Calculated properties

NbWSnS6, 2D sheet | LDA | electronic DOS in a window of about ±0.4 eV centered on the Fermi energy 0.365 states/eV per atom
ScPt2Ag in I4/mmm | HSE06 | electronic DOS in a window of about ±0.4 eV centered on the Fermi energy 0.274 states/eV per atom
Ni2Cu7 in P-31m, neutral Ni-on-Cu antisite (Ni_Cu) (next to 6 Cu and 6 Ni), supercell size: 27 atoms | r2SCAN | electronic DOS in a window of about ±0.4 eV centered on the Fermi energy 0.584 states/eV per atom
PuOs2 in P63/mmc, +1.5% shear strain between [1-100] and [11-20] | PBEsol | electronic DOS in a window of about ±0.4 eV centered on the Fermi energy 2.174 states/eV per atom | spin polarisation in the vicinity of the Fermi level 57.24 % | largest on-site spin moment 4.513 Bohr magnetons | energy difference ΔE with respect to the unstrained lattice 0.548 meV atom⁻¹ | shear stress τ 0.647 GPa
SrScPd2Al in I-4m2, neutral Pd vacancy defect (Vac_Pd), supercell size: 25 atoms | HSE06 | electronic DOS in a window of about ±0.4 eV centered on the Fermi energy 0.590 states/eV per atom
TaTi3Si4 in Cmc21 | HSE12s+SOC | electronic DOS in a window of about ±0.4 eV centered on the Fermi energy 0.364 states/eV per atom | mixing enthalpy with respect to Pnma TiSi and Pnma TaSi -19.12 meV atom⁻¹
palladium silicide (Pd2Si) in P4/nmm, substitutional Al on the Si site (Al_Si), substituted fraction x = 1/8 | PBEsol | electronic DOS in a window of about ±0.4 eV centered on the Fermi energy 0.152 states/eV per atom
MnPd8 in I4/mmm, no spin | HSE06 | electronic DOS in a window of about ±0.4 eV centered on the Fermi energy 0.772 states/eV per atom | E − EFM (FM-initialized reference) 4507 meV per Mn atom
ZrTiN2 in C2, -4.5% biaxial strain in the (010) plane | LDA | electronic DOS in a window of about ±0.4 eV centered on the Fermi energy 0.364 states/eV per atom
MgNiAu6 in P4/mmm, neutral Mg-on-Au antisite (Mg_Au) (site 1 of 2), supercell size: 32 atoms | r2SCAN | electronic DOS in a window of about ±0.4 eV centered on the Fermi energy 0.425 states/eV per atom
Mg2HfPd9 in P4/mmm | WC | electronic DOS in a window of about ±0.4 eV centered on the Fermi energy 0.802 states/eV per atom
ZrRhPdAl in I-4m2, neutral Pd-on-Rh antisite (Pd_Rh), supercell size: 32 atoms | r2SCAN (remark: doubtful: the average over energy may be far from the value at the Fermi level itself, and can even change the other way) | electronic DOS in a window of about ±0.4 eV centered on the Fermi energy 0.589 states/eV per atom
PdPtNi4B2 in Pm | HSE06 | electronic DOS in a window of about ±0.4 eV centered on the Fermi energy 0.401 states/eV per atom
Ti6CoGa2 in P-62m, neutral Ti vacancy defect (Vac_Ti) (14-fold site), supercell size: 27 atoms | r2SCAN+rVV10 | electronic DOS in a window of about ±0.4 eV centered on the Fermi energy 1.061 states/eV per atom
V6W5Mo in C2/m, substitutional Ta on the W site (Ta_W) (site 2 of 3), substituted fraction x = 1/10 | r2SCAN | electronic DOS in a window of about ±0.4 eV centered on the Fermi energy 0.933 states/eV per atom
MnRuFeAl in R3m, neutral Ru-on-Mn antisite (Ru_Mn), supercell size: 32 atoms | HISS | electronic DOS in a window of about ±0.4 eV centered on the Fermi energy 0.283 states/eV per atom | spin polarisation in the vicinity of the Fermi level -4.18 % | total magnetization of the cell 16.77 Bohr magnetons | largest on-site spin moment 4.091 Bohr magnetons